crystal, space group, functional, result
hexagonal Ni₉Sc₂La, "P6₃/mmc, No. 194", r2SCAN, nearest neighbours (Ni–Ni) 2.38 Å; nearest neighbours (Sc–Ni) 2.78 Å; nearest neighbours (La–Ni) 2.82 Å
RbTlMgF4, I4mm, r2SCAN, nearest neighbours (Mg–F) 1.97 Å; nearest neighbours (Tl–F) 2.85 Å; nearest neighbours (Rb–F) 2.86 Å